DFT results

According to r²SCAN, Al4Ir5Zr (space group P4/mmm, No. 123) has an electrons per atom (filled shells, Zr 4d) of 3.0, a band centre from the Fermi level (filled shells, Zr 4d) of -2.79 eV, an electrons per atom (filled shells, Ir 5d) of 8.1, a band centre from the Fermi level (filled shells, Ir 5d) of -3.50 eV, an electrons per atom (filled shells, Al 3p) of 2.2 and a band centre from the Fermi level (filled shells, Al 3p) of -5.11 eV.

According to r2SCAN+U+rVV10, vanadium(II) bromide (space group P-3m1, No. 164) has an electrons per atom (filled shells, V 3d) of 3.7, a band centre from the valence band top (filled shells, V 3d) of -0.88 eV, an electrons per atom (filled shells, Br 4p) of 5.4 and a band centre from the valence band top (filled shells, Br 4p) of -3.30 eV.

According to r²SCAN, Pd2TiZn (space group I4/mmm, No. 139) has an electrons per atom (filled shells, Ti 3d) of 2.9, a band centre from the Fermi level (filled shells, Ti 3d) of -2.51 eV, an electrons per atom (filled shells, Pd 4d) of 9.3, a band centre from the Fermi level (filled shells, Pd 4d) of -4.11 eV, an electrons per atom (filled shells, Zn 3d) of 10 and a band centre from the Fermi level (filled shells, Zn 3d) of -7.79 eV.

At the r²SCAN level, Fe15GaGe4 (space group P4/mmm, No. 123) shows an electrons per atom (filled shells, Ge 4s) of 1.5, a band centre from the Fermi level (filled shells, Ge 4s) of -9.93 eV, an electrons per atom (filled shells, Ge 4p) of 3.3 and a band centre from the Fermi level (filled shells, Ge 4p) of -4.59 eV.

According to r2SCAN+rVV10, Bi3Cl4LuO4 (space group Amm2, No. 38) has an electrons per atom (filled shells, Bi 6p) of 1.3, a band centre from the valence band top (filled shells, Bi 6p) of -3.47 eV, an electrons per atom (filled shells, O 2p) of 5.0, a band centre from the valence band top (filled shells, O 2p) of -2.59 eV, an electrons per atom (filled shells, Cl 3p) of 5.5 and a band centre from the valence band top (filled shells, Cl 3p) of -1.76 eV.

According to r²SCAN, Hf3MgP4 (space group P2/c, No. 13) has an electrons per atom (filled shells, Hf 5d) of 3.0, an electrons per atom (filled shells, P 3p) of 4.1 and a band centre from the Fermi level (filled shells, P 3p) of -3.91 eV.

At the r2SCAN+rVV10 level, NSnSr2 (space group Cmcm, No. 63) shows an electrons per atom (filled shells, Sn 5s) of 1.7, a band centre from the Fermi level (filled shells, Sn 5s) of -7.09 eV, an electrons per atom (filled shells, Sn 5p) of 3.0, a band centre from the Fermi level (filled shells, Sn 5p) of -1.99 eV, an electrons per atom (filled shells, N 2p) of 4.8 and a band centre from the Fermi level (filled shells, N 2p) of -1.04 eV.

According to r²SCAN, AuGa2InLa (space group Imm2, No. 44) has an electrons per atom (filled shells, In 5s) of 1.0, a band centre from the Fermi level (filled shells, In 5s) of -6.07 eV, an electrons per atom (filled shells, In 5p) of 2.1, a band centre from the Fermi level (filled shells, In 5p) of -3.50 eV, an electrons per atom (filled shells, Ga 4s) of 1.1 and a band centre from the Fermi level (filled shells, Ga 4s) of -6.48 eV.

At the r²SCAN level, KO6TaTe (space group P-31c, No. 163) shows an electrons per atom (filled shells, K 3p) of 6.0, a band centre from the valence band top (filled shells, K 3p) of -10.11 eV, an electrons per atom (filled shells, Ta 5d) of 2.3, a band centre from the valence band top (filled shells, Ta 5d) of -3.16 eV, an electrons per atom (filled shells, Te 5s) of 0.7 and a band centre from the valence band top (filled shells, Te 5s) of -8.66 eV.

At the r²SCAN level, AlBO4Pb (space group Pnma, No. 62) shows an electrons per atom (filled shells, Pb 6s) of 1.7, a band centre from the valence band top (filled shells, Pb 6s) of -5.53 eV, an electrons per atom (filled shells, Pb 6p) of 1.0, a band centre from the valence band top (filled shells, Pb 6p) of -2.87 eV, an electrons per atom (filled shells, Al 3p) of 0.7 and a band centre from the valence band top (filled shells, Al 3p) of -4.75 eV.

According to r2SCAN+rVV10, C16H28N6O18P4Zn2 (space group P-1, No. 2) has an electrons per atom (filled shells, C 2p) of 2.7, a band centre from the valence band top (filled shells, C 2p) of -5.36 eV, an electrons per atom (filled shells, P 3p) of 1.3, a band centre from the valence band top (filled shells, P 3p) of -5.30 eV, an electrons per atom (filled shells, O 2p) of 5.0 and a band centre from the valence band top (filled shells, O 2p) of -3.01 eV.

At the r2SCAN+rVV10 level, Na4NpSe5 (space group I4/m, No. 87) shows an electrons per atom (filled shells, Np 6d) of 2.7, an electrons per atom (filled shells, Np 5f) of 3.9, a band centre from the valence band top (filled shells, Np 5f) of -1.21 eV, an electrons per atom (filled shells, Se 4p) of 4.7 and a band centre from the valence band top (filled shells, Se 4p) of -1.53 eV.